| formula | symmetry | theory | strongest infrared line [cm-1] | strongest infrared line's intensity [km/mol] | total infrared intensity [km/mol] | highest polar longitudinal frequency [cm-1] |
|---|---|---|---|---|---|---|
| Tl2Sn2S5 | C2/c | r²SCAN+rVV10 and r²SCAN | 219 | 615 | 3602 | 350 |
| Na2CdS2O8 | No. 15 | r2SCAN | 1103 | 1718 | 6543 | 1215 |
| ReTb3O7 | No. 38 | r²SCAN and HSE06 | 291 | 1683 | 11303 | 814 |
| CH2HgN5 | P21/c | r²SCAN+rVV10 and r²SCAN | 3312 | 1096 | 3998 | 3513 |
| BaLiF3 | No. 221 | r2SCAN | 379 | 681 | 1366 | 501 |
| ZnCd3S4 | No. 215 | r2SCAN | 237 | 2146 | 2250 | 307 |
| Rb2SiAs2 | No. 72 | r²SCAN+rVV10 and r²SCAN | 344 | 798 | 1077 | 401 |
| C3H5CdNO2S | No. 19 | r²SCAN+rVV10 and r²SCAN | 1571 | 644 | 3606 | 3510 |